First-principles data

scandium molybdenum nitride (Sc3MoN4) in P2/c, no. 13
functional: r2SCAN+rVV10
unit cell volume (Z = 2): 173.3 Å³

InGaAsSb in I212121
functional: WC
unit cell volume: 452.5 Å³
number of formula units Z: 4